* tetragonal AlRh$_{2}$Ti (space group P4/mmm, no. 123): PET-MAD-S 1.6 (machine-learned potential) (remark: doubtful: it relaxed to a cell whose proportions differ from the given one's by over 8%) unit cell volume (4 atoms) 56.74 Å³
* cubic HfSb (space group Pm-3m, no. 221): r2SCAN cell volume 44.04 Å³, number of formula units Z 1
* hexagonal GeHf$_{3}$Si$_{2}$Zr$_{3}$ (space group P-62m, no. 189): PBEsol unit cell volume 171.8 Å³, number of atoms in the cell 9
* tetragonal AuHfMoNb (space group P4/nmm, no. 129): r2SCAN unit-cell volume (Z = 2) 143.7 Å³
* trigonal ordered HgS$_{0.25}$Se$_{0.25}$Te$_{0.5}$ (space group P3m1, no. 156): MACE-MPA-0 (machine-learned potential) cell volume 528.7 Å³, number of atoms in the cell 16
* orthorhombic Ba$_{2}$HoInS$_{5}$ (space group Cmc2$_{1}$, no. 36): r2SCAN+rVV10 unit cell volume 949.3 Å³, number of atoms in the cell 36, volume per atom 26.37 Å³
* A15 Mo$_{3}$Sn: HISS unit cell volume 128.7 Å³, number of formula units Z 2
* orthorhombic AuBiCs$_{2}$ (space group Cmcm, no. 63): PBEsol unit cell volume 678.6 Å³, number of formula units Z 4
* monoclinic Bi$_{2}$Se$_{2}$Te (space group Cm, no. 8): r2SCAN+D3(BJ) conventional cell volume 627.4 Å³, number of atoms in the cell 20
* dolomite C$_{2}$CaMgO$_{6}$ (space group R-3, no. 148): PBEsol cell volume V (hexagonal axes) 318.7 Å³, number of atoms in the cell 30
* LiNi12IrO14 (space group R-3): r2SCAN+U volume of the conventional unit cell (hexagonal axes, Z = 3) 775.3 Å³
* Ti2LiSn (space group Cmmm): r2SCAN volume of the unit cell 138.9 Å³, number of formula units Z 2
* monoclinic ordered In$_{0.25}$Ga$_{0.25}$Al$_{0.5}$P$_{0.75}$Sb$_{0.25}$ (space group Cm, no. 8): r2SCAN+D3(BJ)-ATM cell volume 374.0 Å³, number of atoms in the cell 16
* C54-Si$_{2}$Ti: B3LYP unit-cell volume 346.1 Å³, number of formula units Z 8, volume per atom 14.42 Å³
* Mn2GeAl (space group P4/mmm): PBEsol unit cell volume 48.52 Å³, number of atoms in the cell 4
* Bi2ZnTiO6 (space group Amm2): HSE06+D3 cell volume V 292.6 Å³, number of atoms in the cell 20, volume per atom 14.63 Å³
* trigonal Hf$_{2}$Na$_{2}$O$_{9}$Ti$_{2}$ (space group P-3c1, no. 165): r2SCAN cell volume V (30 atoms) 371.4 Å³
* ScCuO2 (space group P-421m): r2SCAN conventional cell volume 87.15 Å³, number of formula units Z 2
* rhombohedral CsO$_{8}$Te$_{3}$Y (space group R-3, no. 148): HSE06+D3 unit-cell volume (hexagonal axes) 1296 Å³, number of formula units Z 6
* rhombohedral CdTe$_{2}$Zn (space group R3m, no. 160): MACE-MPA-0 (machine-learned potential) unit cell volume (hexagonal axes) 398.8 Å³, number of formula units Z 3
* rhombohedral F$_{7}$GeHSi (space group R3m, no. 160): rev-vdW-DF2 volume of the unit cell (hexagonal axes, 30 atoms) 492.0 Å³
* Ca2BC2N2(CN) (space group R3m): r2SCAN unit cell volume (hexagonal axes) 404.7 Å³, number of formula units Z 3, volume per atom 14.99 Å³
* tetragonal HfScZn (space group I4mm, no. 107): r2SCAN cell volume V (6 atoms) 119.2 Å³
* triclinic C$_{17}$H$_{15}$FO$_{3}$S (space group P-1, no. 2): r2SCAN+rVV10 cell volume 709.7 Å³, number of formula units Z 2
* Cu3Rh (space group P63/mmc): SG4 unit cell volume 96.26 Å³, number of formula units Z 2
* tetragonal AgCl$_{7}$CsRb (space group I-4m2, no. 119): PBEsol cell volume 583.8 Å³, number of atoms in the cell 20
* chalcopyrite As$_{2}$BeSi (space group I-42d, no. 122): r2SCAN volume of the unit cell 303.4 Å³, number of formula units Z 4
* MgMoN2 (space group P63/mmc): rev-vdW-DF2 conventional cell volume 77.31 Å³, number of atoms in the cell 8, volume per atom 9.664 Å³
* BaIn2O4 (space group R-3m): r2SCAN conventional cell volume (hexagonal axes) 362.5 Å³, number of formula units Z 3
* O3-NaO$_{2}$Rh: PET-OMAD-S (machine-learned potential) cell volume V (hexagonal axes) 128.9 Å³, number of atoms in the cell 12
* MgSrNF (space group R3m): HSE06 (remark: doubtful: two programs disagree under PBEsol) unit cell volume (hexagonal axes) 226.0 Å³, number of formula units Z 3
* Sc4InAl2GaN8 (space group P2/m): PBEsol cell volume 167.9 Å³, number of formula units Z 1